Within PET-MAD (a learned potential that was trained on r2SCAN), at its own relaxed structure and not DFT's, hexagonal Laves phase CaMg₂ is found to have a volume of the conventional unit cell (Z = 4) of 344.6 Å³ and a volume per atom of 28.72 Å³.
the Mo-Pd-Al compound MoPd₆Al [P4/mmm] was studied in HSE06, where its volume of the conventional unit cell equals 117.8 Å³, its number of atoms in the cell equals 8 and its volume per atom equals 14.73 Å³.
Na₃AuO (sodium gold oxide) [Pm-3m] was studied in PBE, where its volume of the conventional unit cell equals 98.39 Å³ and its number of atoms in the cell equals 5.
YB₈ (yttrium boride) [R-3m] was studied in r2SCAN, where its volume of the conventional unit cell (hexagonal axes, Z = 3) equals 219.8 Å³.
Within PBEsol, Sr₃SiCl₂ [Immm] (remark: doubtful: it relaxed to a cell whose proportions differ from the given one's by over 8%) is found to have a volume of the conventional unit cell of 357.9 Å³ and a number of formula units Z of 2.
the Rh-Zn-Al compound Rh₃Zn₂Al [Cmmm] was studied in PET-OMAD-S (machine-learned potential), where its volume of the conventional unit cell equals 314.0 Å³ and its number of atoms in the cell equals 24.
HfTi5C4 [P3m1] was studied in OFR2, where its volume of the conventional unit cell equals 126.6 Å³ and its number of formula units Z equals 1.
C11b molybdenum digermanide was studied in r2SCAN+SOC, where its volume of the conventional unit cell (6 atoms) equals 90.24 Å³.